Crystal & Symmetry & System & Method & Remark & Result \\
\hline
ZrAuAl2 & P4/mmm & - & DFT-LDA & - & lowest optical phonon at the zone centre (negative if imaginary) 89.88 cm⁻¹ \\
Ag2HgGeS4 & I-42m & S vacancy & r²SCAN with HSE06 band edges & - & emission width at 300 K (hole capture at charge +1) 0.38 eV \\
Y2Se3 & P-3m1 & +1.5% shear strain between [1-100] and [0001] & HSE & - & theoretical smallest direct gap 2.295 eV; hole mass (harmonic mean over directions) 0.289 m_e; median energy of the optical transitions 5.226 eV \\
VLa3PbO8 & Cmcm, orthorhombic & holes & r²SCAN + SOC & - & highest power factor over relaxation time (300 K) 11 ×10¹⁰ W/(m K² s); highest power factor over relaxation time (600 K) 16 ×10¹⁰ W/(m K² s); highest power factor over relaxation time (900 K) 17 ×10¹⁰ W/(m K² s) \\
RhZrP & Pnma, orthorhombic & electrons & r²SCAN + SOC & The undoped crystal's own electrons and holes change the coefficient by 10 μV/K or more up to 10²⁰ per cm³ at 300 K, up to 10²⁰ at 600 K and up to 10²¹ at 900 K, and the second set's often at heavier doping and lower temperature too. Those values, of which some even have their sign reversed, hang on the overlap, and on giving electrons and holes the same relaxation time. r2SCAN can close a real gap. HSE06 gives these bands no gap & Seebeck coefficient at 300 K (doping 1e+18 per cm³) 22 μV/K; Seebeck coefficient at 300 K (doping 1e+19 per cm³) 19 μV/K; Seebeck coefficient at 300 K (doping 1e+20 per cm³) -15 μV/K; Seebeck coefficient at 300 K (doping 1e+21 per cm³) -22 μV/K \\
SrNi5As3 & Cmcm & - & r²SCAN & - & density 7.51 g/cm³; energy above competing phases -63 meV/atom; cohesive energy 4.28 eV/atom; states at Fermi level 0.51 per eV per atom \\
PtNi3Si4 & P21/m, monoclinic & neutral V_Si, 2e (0.68, 0.25, 0.7), Si-rich environment & r²SCAN & - & unrelaxed formation energy 1.60 eV; change of net moment 0.0 μB \\
C6H8Cl4Hg2N2 & P-1, triclinic & - & DD-RSH-CAM & - & theoretical smallest direct gap 5.774 eV \\
C9H9NO2S & P-1 & - & r²SCAN+rVV10 & - & electron mass (at 4° from a) 2.0 m_e; electron mass (at 2° from c) 13 m_e \\
FeCuAtO6 & P42nm, tetragonal & - & r²SCAN+U & - & resistivity times mean free path along worst axis 156 ×10⁻¹⁶ Ω m² \\
YAg2InO4 & P-3m1 & - & r²SCAN & - & isochoric specific heat at 298 K 0.342 J/(g K) \\
BaHCl & P4/nmm, tetragonal & - & r²SCAN+rVV10 & - & bulk modulus 38 GPa \\
Hf2MoO6 & P-1 & - & r²SCAN+U & the magnetic order is undecided & largest atomic moment 1.15 μB; magnetisation 0.23 T; lead of parallel spins over the best other order 0.0 meV per magnetic atom \\
YLaSi2 & Pmc21 & - & r²SCAN & - & formation energy -0.8 eV per atom \\
Zr3Ba4O10 & I4/mmm, tetragonal & La_Ba, reduced coordinates (0, 0, 0.3), position 4e & r²SCAN with HSE06 band edges & further charges may be stable & transition level above valence band (+1/0) 4.68 eV; transition level below conduction band (+1/0) 0.00 eV \\
Rh(001)/Y2O3(110) stack & - & - & r²SCAN+rVV10 & this method failed a lab check: a work of adhesion's change between two substrates & work of separation 1.89 J/m²; work of adhesion (at most twice the metal's surface energy) 1.89 J/m²; contact angle 113 degrees \\